We ran MACE-MPA-0 (machine-learned potential) on tetragonal SrCaO2 (#141) and found that its conventional cell volume is 253.8 Å³ and its number of formula units Z is 4.
We ran AM05 on orthorhombic scandium orthoniobate (#36) and found that its conventional cell volume (24 atoms) is 305.6 Å³.
When cubic Pd3PtIn4 (#229) is calculated with SevenNet-l3i5 (machine-learned potential), the conventional cell volume (16 atoms) is 291.5 Å³.
When TiFeGa (I4mm) is calculated with DFT-PBEsol, the conventional cell volume is 79.46 Å³ and the number of formula units Z is 2.
When monoclinic Bi3TeSe3 (#11) is calculated with DFT-PBEsol, the conventional cell volume (14 atoms) is 448.9 Å³.
When monoclinic In3GaP3As (#6) is calculated with DFT-r2SCAN, the conventional cell volume is 199.4 Å³ and the number of atoms in the cell is 8.
When tetragonal ZrCuSiAs (#129) is calculated with DFT-r2SCAN, the conventional cell volume is 129.4 Å³, the number of atoms in the cell is 8 and the volume per atom is 16.17 Å³.
When monoclinic HfTiGe2O8 (#12) is calculated with MACE-MPA-0 (machine-learned potential), the conventional cell volume (24 atoms) is 256.5 Å³.
When trigonal CsK2At3 (#164) is calculated with DFT-r2SCAN, the conventional cell volume is 316.4 Å³ and the number of atoms in the cell is 6.
We ran SevenNet-l3i5 (machine-learned potential) on Sc2ZnIn (P4/mmm) and found that its conventional cell volume is 83.14 Å³ and its number of formula units Z is 1.
We ran DFT-r2SCAN on cubic NbCr (#221) and found that its conventional cell volume (2 atoms) is 29.38 Å³.
When tetragonal ZnAl2SiAs4 (#121) is calculated with rSCAN, the conventional cell volume is 354.8 Å³ and the number of atoms in the cell is 16.
When β-cristobalite silicon(IV) oxide (#122) is calculated with PBE+D3(BJ), the conventional cell volume is 176.0 Å³ and the number of atoms in the cell is 12.
We ran DFT-r2SCAN on monoclinic Ca2CdC3N6 (#12) and found that its conventional cell volume (Z = 2) is 338.4 Å³.
We ran MS2 on 2H-gallium(III) antimonide and found that its conventional cell volume (Z = 2) is 114.0 Å³.
When RuGa (C2/m) is calculated with DFT-r2SCAN, the conventional cell volume (Z = 4) is 110.8 Å³.
When cubic Ta2WIr (#225) is calculated with DFT-r2SCAN, the conventional cell volume is 262.0 Å³ and the number of atoms in the cell is 16.
We ran DFT (LDA) on tetragonal NaMnSe2 (#119) and found that its conventional cell volume is 175.9 Å³ and its number of atoms in the cell is 8.
We ran DFT-r2SCAN on hexagonal LaTiAg6 (#194) and found that its conventional cell volume (16 atoms) is 325.0 Å³.
When PdGe11O24 (P1) is calculated with r2SCANh, the conventional cell volume (72 atoms) is 657.4 Å³.
When triclinic Zr7GeMo4O16(PO4)8 (#1) is calculated with DFT-HSE06, the conventional cell volume (Z = 1) is 1042 Å³.
When Heusler LuPd2Pb (#225) is calculated with LAK, the conventional cell volume is 333.3 Å³ and the number of formula units Z is 4.
When LaY15Sc4 (P4/mmm) is calculated with DFT-r2SCAN, the conventional cell volume is 641.0 Å³ and the number of atoms in the cell is 20.
When tetragonal TaRh2Ga (#139) is calculated with DFT-r2SCAN, the conventional cell volume is 117.3 Å³ and the number of formula units Z is 2.
We ran DFT-HSE06 on trigonal Rh2Pt7 (#162) and found that its conventional cell volume is 133.1 Å³ and its number of atoms in the cell is 9.
When FePd5 (Cmmm) is calculated with DFT-r2SCAN, the conventional cell volume (12 atoms) is 174.8 Å³.
When tetragonal HfZrTi2O8 (#119) is calculated with DFT-PBE, the conventional cell volume is 298.8 Å³ and the number of atoms in the cell is 24.
We ran DFT-PBE on cubic IrCu3 (#225) and found that its conventional cell volume is 204.0 Å³ and its number of formula units Z is 4.
We ran DFT-PBEsol on α-trisilicon tetranitride and found that its conventional cell volume (Z = 4) is 294.6 Å³.
When orthorhombic Ho3Ru2Ge3 (#63) is calculated with DFT-r2SCAN, the conventional cell volume is 629.8 Å³ and the number of formula units Z is 4.
When orthorhombic W4N3 (#65) is calculated with r2SCAN-L, the conventional cell volume is 157.2 Å³ and the number of atoms in the cell is 14.
We ran r2SCAN+rVV10 on rhombohedral CsTl2BiBr6 (#146) and found that its conventional cell volume (hexagonal axes, 30 atoms) is 1213 Å³.